Computed values

When RuO2 (space group I41/amd) is calculated with r2SCAN+rVV10, the volume of the conventional unit cell is 143.4 Å³ and the number of formula units Z is 4.
When SnRb2Cl4I2 (space group No. 139) is calculated with MACE-MPA-0 (machine-learned potential), the volume of the conventional unit cell is 661.9 Å³ and the number of atoms in the cell is 18.
We ran MACE-MPA-0 (machine-learned potential) on Ga2NAs (space group No. 115) (remark: doubtful: it relaxed to a cell whose proportions differ from the given one's by over 8%) and found that its volume of the conventional unit cell (4 atoms) is 68.24 Å³.
When MnV intermetallic (space group No. 187) is calculated with GGA-PBEsol, the volume of the conventional unit cell (Z = 1) is 24.04 Å³.
We ran HSE06+D3(BJ) on GeSe2 (space group No. 21) and found that its volume of the conventional unit cell (Z = 2) is 149.8 Å³ and its volume per atom is 24.97 Å³.
When Cu2Ga3Sn intermetallic (space group No. 65) is calculated with GGA-PBEsol, the volume of the conventional unit cell (Z = 2) is 197.0 Å³.
When MoK3O4F (space group No. 62) is calculated with r2SCAN meta-GGA, the volume of the conventional unit cell (36 atoms) is 707.8 Å³.
We ran r2SCAN meta-GGA on LiTh2Si2 (lithium thorium silicide) (space group No. 127) and found that its volume of the conventional unit cell (10 atoms) is 234.5 Å³ and its volume per atom is 23.45 Å³.
When In5NAs4 (space group No. 160) is calculated with BEEF-vdW, the volume of the conventional unit cell (hexagonal axes) is 820.5 Å³, the number of formula units Z is 3 and the volume per atom is 27.35 Å³.
When Mo2WTiSi4 (space group Pmm2) is calculated with GGA-PBEsol, the volume of the conventional unit cell (8 atoms) is 115.7 Å³.
We ran Stillinger-Weber (force field) on CdHg2Zn2Te5 (cadmium mercury zinc telluride) (space group No. 160) and found that its volume of the conventional unit cell (hexagonal axes) is 943.8 Å³ and its number of formula units Z is 3.
When SrB4O7 (space group No. 31) is calculated with optB86b-vdW, the volume of the conventional unit cell (Z = 2) is 202.6 Å³ and the volume per atom is 8.440 Å³.